Calculated properties

According to GGA-PBEsol, NbRuSi (F-43m) has a N(E) within ~0.2 eV of E_F of 1.184 states/eV per atom, a Fermi velocity averaged over the Fermi surface of 3.208 10⁵ m/s, a G_VRH of 54.98 GPa, a polycrystalline Young's modulus (Hill) of 151.0 GPa, a single-crystal elastic constant C11 of 252.8 GPa and a single-crystal elastic constant C12 of 170.6 GPa. At the r²SCAN level, Y4P3Se (Pm-3m) shows a ρ(300 K) for 8 nm × 8 nm wire from r2SCAN of 38.4 μΩ-cm and a phonon-limited resistivity–density product at 300 K of 84.1 μΩ cm g/cm³. At the r²SCAN level, K3TlO3 (P21/c) shows an atomic volume of 20.8 Å^3/atom. According to PET-OMAD-S (machine-learned potential), Mg4AgAu3Sb4 (P-43m) has a B_0 of 68 GPa.